{"compound": "RbMg2BiTe", "space_group": "I4mm", "method": "r2SCAN+rVV10", "volume of the unit cell (10 atoms) [Å³]": 338.2}
{"compound": "Fe4O5", "space_group": "Cmcm", "method": "r2SCAN+U", "unit cell volume [Å³]": 361.4, "number of formula units Z": 4}
{"compound": "Sn4SiGe3", "space_group": "Pmm2", "method": "GFN1-xTB (tight binding)", "unit cell volume [Å³]": 226.5, "number of formula units Z": 1, "volume per atom [Å³]": 28.31}
{"compound": "BaTe2O6", "space_group": "Cmcm", "method": "r²SCAN", "unit cell volume [Å³]": 530.6, "number of atoms in the cell": 36}
{"compound": "SmMo6Se8", "space_group": "R-3", "method": "r²SCAN", "unit cell volume (hexagonal axes) [Å³]": 936.9, "number of atoms in the cell": 45}
{"compound": "cubic TiSrO3", "method": "DFT-LDA", "unit cell volume (Z = 1) [Å³]": 57.25}
{"compound": "Ni3AgCu2In2", "space_group": "R3m", "method": "MACE-MPA-0 (machine-learned potential)", "conventional cell volume (hexagonal axes, Z = 3) [Å³]": 346.2, "volume per atom [Å³]": 14.43}
{"compound": "Hf2SiGeO8", "space_group": "C222", "method": "SevenNet-l3i5 (machine-learned potential)", "volume of the unit cell (24 atoms) [Å³]": 289.0}
{"compound": "Co2Ti2Dy", "space_group": "Fmmm", "method": "MACE-MPA-0 (machine-learned potential)", "unit cell volume (Z = 4) [Å³]": 341.2}
{"compound": "MgAg7", "space_group": "Fmmm", "method": "r2SCAN+SOC", "cell volume V [Å³]": 554.9, "number of formula units Z": 4}
{"compound": "Ag2Pd5Te", "space_group": "I4mm", "method": "MS-B86bl", "unit cell volume (16 atoms) [Å³]": 261.5}
{"compound": "Sc2GeSiO7", "space_group": "Cm", "method": "GGA-PBEsol", "volume of the unit cell (22 atoms) [Å³]": 262.8}
{"compound": "In3Ni2Mn", "space_group": "P4/mmm", "method": "MACE-MPA-0 (machine-learned potential)", "cell volume V [Å³]": 98.21, "number of atoms in the cell": 6, "volume per atom [Å³]": 16.37}
{"compound": "Pb3S2Te", "space_group": "P-3m1", "method": "rSCAN", "conventional cell volume (12 atoms) [Å³]": 347.7}
{"compound": "rock salt TiN", "space_group": "Fm-3m", "method": "r²SCAN", "unit cell volume (8 atoms) [Å³]": 75.83, "volume per atom [Å³]": 9.478}
{"compound": "InCdGaZr5", "space_group": "Ima2", "method": "r²SCAN", "cell volume (32 atoms) [Å³]": 690.4, "volume per atom [Å³]": 21.57}